First-principles data

With r²SCAN+U, we obtain for the aluminum vanadium oxide AlV2O4 (I4_1/amd, #141) a largest altermagnetic band splitting of 0.32 eV and an average altermagnetic (AM) splitting of opposite-spin bands of 0.068 eV. Calculations on Fe2SiO5 (I4_1/amd, #141) with r2SCAN meta-GGA yield a largest altermagnetic band splitting of 0.53 eV, an average altermagnetic (AM) splitting of opposite-spin bands of 0.098 eV and an energy gain of the most stable altermagnetic configuration over the lowest non-altermagnetic one of 10.6 meV per magnetic atom.